Th2N2Se [#164], temperature: 300 | HSE | largest eigenvalue of the κl tensor at 300 K (HSE06 + BTE) 19.83 W/(m·K) | κL,avg (300 K, isotopically pure, BTE, HSE06) 16.24 W/(m·K) | fraction of the scattering of heat-carrying phonons arising from four-phonon (4ph) processes in an HSE06 Boltzmann transport calculation at 300 K 6.0 % | κ-weighted median phonon MFP (HSE06, BTE, 300 K) 60.3 nm | κL along a at 300 K (HSE06, BTE) 19.83 W/(m·K) | bb component of the lattice thermal conductivity tensor at 300 K (BTE with HSE06 force constants) 19.83 W/(m·K)
SnGeSi4 [#10] | HSE | largest eigenvalue of the κl tensor at 300 K (HSE06 + BTE) 28.60 W/(m·K)
AuScSe2 [#166] | HSE | largest eigenvalue of the κl tensor at 300 K (HSE06 + BTE) 7.33 W/(m·K)
CaFe3Si4O12 [#4], temperature: 300 | HSE (remark: without scattering by spins) | largest eigenvalue of the κl tensor at 300 K (HSE06 + BTE) 5.61 W/(m·K) | κL,avg (300 K, isotopically pure, BTE, HSE06) 3.87 W/(m·K) | κL along a at 300 K (HSE06, BTE) 3.00 W/(m·K) | bb component of the lattice thermal conductivity tensor at 300 K (BTE with HSE06 force constants) 2.98 W/(m·K) | HSE06 lattice thermal conductivity κ_lat in the c direction at 300 K from the phonon Boltzmann equation 5.34 W/(m·K)
Sr2Pb3O8 [P63mc] | HSE | largest eigenvalue of the κl tensor at 300 K (HSE06 + BTE) 3.20 W/(m·K)
Si2ON2 (disilicon dinitride oxide) [#44], temperature: 300 | HSE | largest eigenvalue of the κl tensor at 300 K (HSE06 + BTE) 123.88 W/(m·K) | κL,avg (300 K, isotopically pure, BTE, HSE06) 93.20 W/(m·K) | fraction of the scattering of heat-carrying phonons arising from four-phonon (4ph) processes in an HSE06 Boltzmann transport calculation at 300 K 7.2 % | κ-weighted median phonon MFP (HSE06, BTE, 300 K) 84.3 nm | κL along a at 300 K (HSE06, BTE) 75.24 W/(m·K) | bb component of the lattice thermal conductivity tensor at 300 K (BTE with HSE06 force constants) 123.88 W/(m·K)